First-principles data

Compound, Space group, Case, Method, Remark, Result
"R-3m NaN3(11-20) on P63/mmc MoSe2(0001), fit 2", -, -, r2SCAN+rVV10, -, work of separation 0.225 J/m2; closest atomic contact across the interface 3.19 angstrom; dipole-induced potential shift at the interface -0.0850 eV
Mg2MnN2, C2/m, -, r2SCAN and HSE06, -, static relative permittivity 20.7
orthorhombic CsCN, "Pmmn, no. 59", -, PBEsol, -, theoretical E_g^dir 5.146 eV
TiCu2Al on GaN(0001), -, -, r2SCAN with HSE06 band edges, this method failed its lab check, n-type Schottky barrier height 0.57 eV; p-type Schottky barrier height 2.58 eV
monoclinic Ca5Pd2, "C2/c, no. 15", -, r2SCAN, -, elastic stiffness constant C46 -0.9 GPa
monoclinic TaVSe4, "P2/m, no. 10", -, r2SCAN+D3(BJ), -, formation energy -0.91 eV/atom
4H-SiC, P63mc, Cl on C's site next to interstitial F, r2SCAN, at or just beyond a band edge in HSE06, E(−1/−2) - E_VBM 2.79 eV
monoclinic Cs2MgZn2S4, "C2/m, no. 12", -, r2SCAN+rVV10, -, effective mass of electrons 0.53 m_e